Simulation summary

crystal, symmetry, functional, result
L11 NiCu, -, MACE-MPA-0 (machine-learned potential), cell volume (hexagonal axes) 68.20 Å³; number of atoms in the cell 6
AgIr2ScB2, "Cmmm, orthorhombic", r²SCAN+D3(BJ)-ATM, cell volume (Z = 2) 163.2 Å³
AuCaP, "F-43m, cubic", PBEsol, cell volume (Z = 4) 257.3 Å³
NbTa5C2N4, "Cm, monoclinic", PET-OMat-S (machine-learned potential), cell volume 282.2 Å³; number of atoms in the cell 24
ZnC2Se2, "Pc, monoclinic", PBEsol, cell volume 150.6 Å³; number of formula units Z 2; volume per atom 15.06 Å³
Ga2SbS4, I4/m, MACE-MPA-0 (machine-learned potential), cell volume (Z = 2) 357.2 Å³
Sc2WB6, P63/mmc, r2SCAN, cell volume (Z = 2) 166.7 Å³
CdBaTe2, "P3m1, trigonal", r²SCAN+rVV10, cell volume (4 atoms) 158.0 Å³; volume per atom 39.50 Å³
FeCuLi2O4, "I-4m2, tetragonal", r²SCAN+U, cell volume 138.4 Å³; number of formula units Z 2; volume per atom 8.650 Å³
MoVTa, "Imma, orthorhombic", r2SCAN, cell volume (12 atoms) 191.0 Å³
Zn2BeSe2Te, "P3m1, trigonal", r2SCAN, cell volume (Z = 2) 272.8 Å³
HfBa2O4, "I4/mmm, tetragonal", r2SCAN, cell volume 234.1 Å³; number of formula units Z 2
Ga6BP6Sb, "R3m, rhombohedral", r2SCAN, "cell volume (hexagonal axes, 42 atoms) 845.3 Å³; volume per atom 20.13 Å³"
MoPtO4, "Pnc2, orthorhombic", PET-MAD-S 1.6 (machine-learned potential), cell volume 137.4 Å³; number of formula units Z 2; volume per atom 11.45 Å³
Sn2Ir, "I4/mcm, tetragonal", r2SCAN, cell volume 238.3 Å³; number of formula units Z 4
wurtzite InN, P63mc, r2SCAN, cell volume (Z = 2) 62.37 Å³